Simulation summary

| Compound | Space group | Method | Remark | Result |
|---|---|---|---|---|
| InRhS3 | R3m, No. 160 | optB88-vdW | - | total magnetic moment per formula unit 0.00 μB |
| Be3Ga4AlSi3BN12 | Pc | hybrid DFT (HSE06) | - | total spin moment 0.00 μB/formula unit |
| Ba3BAs3 | P6_3/m, No. 176 | r2SCAN+rVV10 | - | total spin moment 0.00 μB per formula unit |
| TlBaLaCuO5 | P2_1, No. 4 | DFT (r2SCAN) | - | net magnetic moment 0.00 μB/formula unit |
| In8Ge6O20(BO4)(PO4) | P1, No. 1 | DFT (r2SCAN) | - | total magnetic moment per formula unit 0.00 μB |
| Cs2PtP2 | Pmma, No. 51 | DFT (r2SCAN) | - | magnetic moment 0.00 μB per formula unit |
| AcMgZn2 | Fm-3m, No. 225 | DFT (r2SCAN) | - | total spin moment 0.00 μB per formula unit |
| Sr2Ga | Pnma, No. 62 | r2SCAN+rVV10 | - | net magnetic moment 0.00 μB/formula unit |
| YMnAsO6 | P312, No. 149 | DFT (r2SCAN) | - | magnetic moment per formula unit 0.00 μB |
| MgTbNi | Cmcm, No. 63 | DFT (r2SCAN) | other calculations of this phase find no net moment | total magnetic moment per formula unit 6.33 μB |
| NaZnAs | P4/nmm, No. 129 | DFT (r2SCAN) | - | net moment 0.00 μB/formula unit |
| Pd2TeSe2 | R-3m, No. 166 | rev-vdW-DF2 | - | net magnetic moment 0.00 μB/formula unit |